First-principles data

According to DFT-r2SCAN, the calcium palladium platinum oxide CaPdPt2O6 (No. 65) has an elastic shear modulus of 69.6 GPa, a tensile modulus of 187 GPa, a negative ratio of transverse to axial strain of 0.35, a ρ_calc of 8.89 g/cm³, a bulk modulus B of 201 GPa and a universal anisotropy factor A_U of 0.92.